r²SCAN run on MgCu2 Laves phase finished: unit cell volume (Z = 8) = 336.7 Å³
PET-OMat-S (machine-learned potential) run on Ru5Ge in P2/m, monoclinic finished: unit cell volume (Z = 1) = 84.37 Å³
r²SCAN run on Fe2Co4PdPt8Al in P4/mmm, tetragonal finished: conventional cell volume = 221.4 Å³, number of atoms in the cell = 16, volume per atom = 13.84 Å³
HSE06 run on Ti2TaIr in P42/mmc finished: unit cell volume (Z = 2) = 127.8 Å³, volume per atom = 15.98 Å³
HSE06 run on In5N4Sb in I-4, tetragonal finished: unit cell volume (Z = 2) = 362.8 Å³
PET-MAD-S 1.6 (machine-learned potential) run on ScV2N2Cl in P-6m2 finished: conventional cell volume = 73.40 Å³, number of formula units Z = 1, volume per atom = 12.23 Å³
LDA run on GaAl2P3 in P3m1, trigonal finished: unit cell volume = 119.4 Å³, number of atoms in the cell = 6
GFN1-xTB (tight binding) run on Ga3AlNP3 in Pmm2, orthorhombic finished: cell volume V = 156.8 Å³, number of atoms in the cell = 8, volume per atom = 19.60 Å³
revTPSS run on Ni3S2 in R32 finished: unit cell volume (hexagonal axes) = 193.7 Å³, number of formula units Z = 3
r²SCAN run on InPb in P4/mmm, tetragonal finished: volume of the unit cell (2 atoms) = 57.82 Å³, volume per atom = 28.91 Å³
r2SCAN+rVV10 run on Cr2SeSCl2 in Pmm2, orthorhombic finished: unit cell volume (6 atoms) = 123.9 Å³
r²SCAN run on Sc6FeAg2 in Amm2, orthorhombic finished: volume of the unit cell (Z = 2) = 381.4 Å³
r²SCAN run on CrRe3B2 in Cmmm, orthorhombic finished: unit cell volume = 266.6 Å³, number of atoms in the cell = 24
PBEsol run on BeO in I4/m finished: unit-cell volume = 127.8 Å³, number of atoms in the cell = 16
r²SCAN run on Sc3HfPd4 in R-3m finished: conventional cell volume (hexagonal axes) = 433.1 Å³, number of formula units Z = 3
PBE+U run on ErCrTaO6 in C2, monoclinic finished: volume of the unit cell = 445.3 Å³, number of formula units Z = 4
r²SCAN run on YPd4CuIn2 in R-3m, rhombohedral finished: unit cell volume (hexagonal axes) = 417.6 Å³, number of formula units Z = 3, volume per atom = 17.40 Å³
r²SCAN run on YMg3As3 in R-3, rhombohedral finished: unit-cell volume (hexagonal axes) = 1009 Å³, number of formula units Z = 6, volume per atom = 24.02 Å³
HSE06 run on LiGaSi2N4 in I-4, tetragonal finished: unit cell volume (Z = 2) = 156.8 Å³
r²SCAN run on CaMg2Sb2 in P-3m1 finished: volume of the conventional unit cell = 142.6 Å³, number of formula units Z = 1, volume per atom = 28.52 Å³
HSE06 run on lithium cyanide in Pnma, orthorhombic finished: volume of the unit cell (12 atoms) = 213.3 Å³, volume per atom = 17.78 Å³
HSE06 run on calcium tellurate in P2/c, monoclinic finished: conventional cell volume (Z = 2) = 158.0 Å³
PBEsol run on HfTaNbMo3 in Cmm2, orthorhombic finished: volume of the unit cell = 201.0 Å³, number of atoms in the cell = 12
vdW-DF2 run on SrSiS3 in Pm-3m, cubic finished: volume of the unit cell = 114.3 Å³, number of formula units Z = 1